Q: What does r2SCAN give for SrRh4P3 (P4/mmm)?
A: The density of states within about 0.2 eV of the Fermi level is 0.321 states/eV per atom.

Task: estimate the r2SCAN result for Er2Pt (Pnma) (remark: metallic, and in good metals electrons carry most of the heat).
Answer: bulk over shear modulus 2.99, longitudinal sound speed 3.08 km/s, transverse sound speed 1.48 km/s, mean sound speed 1.67 km/s, Debye temperature 172 K and minimum lattice thermal conductivity 0.40 W/(m K)

Task: estimate the r2SCAN+D3(BJ) result for Hf3ZrSe3Te5 (P3m1) (at 4 GPa).
Answer: change in volume -9.773 %

Task: estimate the r2SCAN result for PdB (I41/amd).
Answer: energy of formation 0.03 eV per atom

Q: What does r2SCAN give for SrCaZnF6 (P-31c)?
A: The field gradient Vzz (Sr) is -0.46 ×10²¹ V/m², the field gradient's asymmetry (Sr) is 0.00, the quadrupole coupling size (Sr) is 3.39 MHz, the highest NQR line (Sr) is 0.566 MHz, the field gradient Vzz (Ca) is 2.43 ×10²¹ V/m² and the field gradient's asymmetry (Ca) is 0.00.

Task: estimate the optB88-vdW result for intermetallic Cu7Co (I4/mmm, tetragonal).
Answer: net moment 0.00 μB per atom

Task: estimate the a photovoltaic cell's simulation (drift-diffusion, with HSE06's gap and AMSET on r2SCAN's bands) result for silver zinc indium selenide (AgZn2InSe4) (I-42m, tetragonal).
Answer: cell efficiency in sunlight 19.1 %, fill factor in sunlight 78 %, short-circuit current per watt in sunlight 298 mA/W and open-circuit voltage in sunlight 0.82 V

Q: What does PET-OMAD-S (machine-learned potential) give for Na2SSnTe2 (P3m1, trigonal) (constrained to the Ag2SnSTe2 lattice)?
A: The lowest optical phonon at the zone centre (negative if imaginary) is 85.96 cm⁻¹.

Task: estimate the r2SCAN result for nickel ruthenium phosphide (NiRu3P2) (Pmc21, orthorhombic).
Answer: absorption of a small sphere in water (400 to 700 nm) 12 μm²/μm³ and absorption of a small sphere in water (700 to 1350 nm) 4.8 μm²/μm³

Task: estimate the r2SCAN result for lead oxide (Pb3O4) (P42/mbc, tetragonal).
Answer: nearest neighbours (Pb–O) 2.15 Å

Task: estimate the r2SCAN result for intermetallic Ca3Mg2Ni7 (R-3m, rhombohedral).
Answer: shear modulus 38.4 GPa, Young's modulus 100 GPa, Poisson ratio 0.31, density 5.12 g/cm³, hydrostatic bulk modulus 87.9 GPa and universal anisotropy index 0.45

Task: estimate the r2SCAN result for Y3Pt2Zn4 (C2/m).
Answer: colour CIELAB (L*) 83, colour CIELAB (a*) -2, colour CIELAB (b*) 17 and colour CIELAB (C*) 17